DFT results

Formula, Space group, Method, Result
tetragonal Zr₅Si₄O₂S₄, I4mm, r²SCAN, volume of the unit cell (Z = 2) 481.8 Å³
MoRu3Si2, P4/mmm, SevenNet-l3i5 (machine-learned potential), volume of the unit cell 80.92 Å³; number of atoms in the cell 6; volume per atom 13.49 Å³